{"compound": "TaMn₂In", "space_group": "P4/mmm", "system": "in the ferromagnetic phase", "method": "GGA-PBEsol", "calculated band gap [eV]": 0.00}
{"compound": "NaSr₂AlP₃", "space_group": "C2/m", "method": "r²SCAN", "C11 [GPa]": 79.5, "C12 [GPa]": 33.2, "C13 [GPa]": 23.2, "C22 [GPa]": 107, "C23 [GPa]": 25.6, "C33 [GPa]": 101}
{"compound": "amorphous LaAlO3", "system": "Si on O's site, mean over sites", "method": "r²SCAN", "remark": "the same calculation in HSE06 failed its lab check; a learned potential made the glass", "(2+/2-) defect level above the top of the valence band [eV]": 3.27}
{"compound": "NiPd3Se8", "space_group": "C2/m", "method": "r2SCAN+rVV10", "C46 [GPa]": -11.7}
{"compound": "Ta₄BC₃", "space_group": "Pm3̄m", "method": "r²SCAN", "formation energy [eV per atom]": -0.71}
{"compound": "Ba2FeO3F", "space_group": "P4/nmm", "method": "r2SCAN+U", "remark": "without LO-TO splitting", "ω_max(Γ) [cm-1]": 577}
{"compound": "Fr₂Na₃I₅", "space_group": "C2/m", "system": "Mg on the Na site (6-fold site), 1 of 9 replaced", "method": "PBE0", "remark": "doubtful: differences from other cells or methods may come from unequal k-meshes, smearings or other settings", "maximum spin magnetic moment on a single atom [μB]": 0.185}
{"compound": "Ag2ZnScF7", "space_group": "Imm2", "method": "r²SCAN", "DOS effective mass m_d* of the conduction band [m₀]": 0.59, "N_c at 300 K [cm^-3]": 1.1e+19, "energy difference between the first and second conduction bands [eV]": 2.35, "hole effective mass m_h* [m₀]": 19, "hole DOS effective mass [m₀]": 15, "valence band effective density of states N_v at 300 K [cm^-3]": 1.4e+21}
{"compound": "C₂₄H₂₄N₂O₈", "space_group": "P1̄", "method": "r2SCAN+rVV10", "average Bader charge of C [e]": 0.34, "average Bader charge of H [e]": 0.17, "average Bader charge of O [e]": -1.24, "average Bader charge of N [e]": -1.18}
{"compound": "Bi₃InTe₆", "space_group": "R3m", "system": "at a temperature of 300 K", "method": "r2SCAN+rVV10", "median mean free path of heat-carrying phonons [nm]": 12, "median speed of heat-carrying phonons [km/s]": 1.2, "κ-weighted median phonon relaxation time [ps]": 11}
{"compound": "CaLa₂BiO₆", "space_group": "R3", "method": "r²SCAN", "magnetic moment [μB/atom]": 0.00}
{"compound": "Hg₂Zn₃S₅", "space_group": "Imm2", "system": "(100) slab, 5.9-Å-thick slab", "method": "HISS+SOC", "CBM depth below vacuum [eV]": 3.75}
{"compound": "BaCuPdF6", "space_group": "C2", "method": "r²SCAN", "C11 [GPa]": 83.2, "C12 [GPa]": 48.7, "C13 [GPa]": 51.5, "C22 [GPa]": 78.4, "C23 [GPa]": 46.1, "C33 [GPa]": 68.3}
{"compound": "ScTaO₄/GaN stack", "method": "r2SCAN with hybrid band edges", "remark": "a learned potential made the glass; this method failed a lab check: barrier for electrons", "electron tunneling barrier [eV]": 1.578}
{"compound": "Y₇Ge₃N₂", "space_group": "Cmmm", "method": "r²SCAN", "calculated band gap [eV]": 0.00}
{"compound": "Mg₅Pd₆Si", "space_group": "Cmmm", "system": "(001) slab, terminated by 3 Pd over Mg₂Si and, on the other side, terminated by 3 Mg over 3 Pd", "method": "r²SCAN", "mean surface excess energy per unit area [J m⁻²]": 1.48, "isotropic part of the mean tensile surface stress [N/m]": 1.1}